Simulation summary

LiCe2I6 (P-1) by hybrid DFT (HSE06) => computed min. direct gap 0.95 eV
ML α-In₂Se₃ (tetrahedral In down) supported on Os(0001) by r2SCAN+rVV10 (remark: the sheet didn't stay whole) => unrelaxed work of separation W_sep 2.47 J m-2, height of the monolayer above the substrate surface 2.23 Å, work function Φ of the contact 5.51 eV, change in E_vac after adding the 2D layer -0.180 eV
Al₁₀Rh₂Y (No. 63) by DFT (r2SCAN) => nearest-neighbour Rh–Al distance 2.57 Å, Al–Al nearest-neighbor distance 2.64 Å, nearest-neighbour Y–Al distance 3.13 Å
YSbS₃ (No. 11) by r2SCAN + spin-orbit coupling (remark: The undoped crystal's own electrons and holes change the coefficient by 10 μV/K or more up to 10¹⁸ per cm³ at 900 K, and the second set's often at heavier doping and lower temperature too. Those values hang on the gap, and on giving electrons and holes the same relaxation time. r2SCAN usually makes a gap too narrow. HSE06 gives these bands a gap of 1.36 eV) => undoped Seebeck coefficient along the best-conducting direction at 600 K -397 uV/K, undoped Seebeck coefficient along the best-conducting direction at 900 K -251 uV/K, zero-doping Seebeck coefficient at 600 K in the second most conductive principal direction 779 uV/K, zero-doping Seebeck coefficient at 900 K in the second most conductive principal direction 468 uV/K, intrinsic Seebeck coefficient along the least conductive principal axis at 600 K 273 uV/K, intrinsic Seebeck coefficient along the least conductive principal axis at 900 K 222 uV/K
CdSb₂ (010) surface (No. 33), top layer Sb, then Cd, from the bulk band edges by r2SCAN+rVV10 => VBM depth below vacuum 5.21 eV
Pb₆Se₅S (No. 12) by r2SCAN+rVV10 => average electron effective mass 0.17 mₑ
Sc₂NO (No. 166) by SevenNet-l3i5 (machine-learned potential) => volume 11.3 Å^3/atom
SmCs₃Sb₂O₆ (No. 164) by DFT (r2SCAN) => formation energy -2.12 eV per atom
TiNiSb (F-43m) by DFT (r2SCAN) => width of the magnon spectrum 86 meV, lowest magnon velocity 28 km s⁻¹
Mg₂Ge(111) (Fm3̄m) covered by Ag(111) (Fm3̄m) by r2SCAN+rVV10 with HSE06 band edges (remark: this method failed a lab check: a barrier's change between two metals on one substrate) => n-type barrier height 0.138 eV, p-type barrier height 0.283 eV
C₁₆H₁₈O₂ (No. 43) by r2SCAN+rVV10 => computed band gap 3.55 eV
La₅Ge₂C₂ (010) surface (No. 55), top layer La, then Ge by DFT (r2SCAN) => direction-averaged surface stress (tensile positive) 0.2 N/m
MgPdF₆(011̄2) (R3̄) on top of SrSi₆N₈(010) (Imm2) by r2SCAN+rVV10 => work per unit area to separate the interface into two free surfaces 3.70 J m-2, closest atomic contact across the interface 1.60 Å, interface dipole Δ 1.39 eV
Nb₂Bi₃LaPbO₁₁Te (No. 11) by DFT (r2SCAN) => computed band gap 0.00 eV
K₂Te(110) (Fm3̄m) on top of CdTe(110) (F4̄3m) by r2SCAN+rVV10 => work per unit area to separate the interface into two free surfaces 0.42 J m-2, closest atomic contact across the interface 2.83 Å, interface dipole Δ -1.48 eV
Ho2ZnS4 (Pnma), (110) surface, ending in 2 S over ZnS2, from the bulk band edges by DFT (r2SCAN) (remark: 4f levels left out) => VBM depth below vacuum 6.70 eV
In₅Zr₄Sc (No. 123) by DFT (r2SCAN) => volume 22.0 Å^3/atom
TaHf₃S₂Se₆ (No. 10) by rVV10 => bulk modulus B0 38 GPa
GaNi₂Ti (No. 123), +1.6% equibiaxial strain in (001), other strain components zero by PET-OMat-S (machine-learned potential) => strain energy per atom 6.356 meV/atom, half-trace of the in-plane stress tensor (compression negative) 4.716 GPa
NiAl(111) (Pm3̄m) on top of SrSb₂O₆(101̄1) (P3̄1m) by r2SCAN+rVV10 (remark: this method failed a lab check: work of separation) => work per unit area to separate the interface into two free surfaces 2.34 J m-2
OsCl₂F₃ (No. 2) by r2SCAN+rVV10 => average QTAIM atomic volume of Os 11.8 Å³, average QTAIM atomic volume of Cl 27.7 Å³, average QTAIM atomic volume of F 14.8 Å³
amorphous Be2Y2O5 on GaN by r2SCAN with hybrid band edges (remark: a learned potential made the glass) => valence band discontinuity (barrier for holes) 1.49 eV
BaSeS (No. 63) by hybrid DFT (HSE06) => electronic dielectric constant 5.03, index of refraction 2.24, optical birefringence 0.329, reflectance R (hν < Eg) 0.147, clamped-ion polarisability 12.4 Å³ per formula unit
β-FeP₄, T = 300 K by DFT (r2SCAN) => κph ∥ a 58 W m-1 K-1, b-axis lattice thermal conductivity 48 W m-1 K-1, κL along c 43 W m-1 K-1